Calculated properties

r2SCAN gives Ca2TiPt4Si3 in P-4m2 a volume of the conventional unit cell (Z = 1) of 176.9 Å³. PBEsol gives cubic CsCdI3 in Pm-3m a unit-cell volume (5 atoms) of 204.5 Å³ and a volume per atom of 40.90 Å³.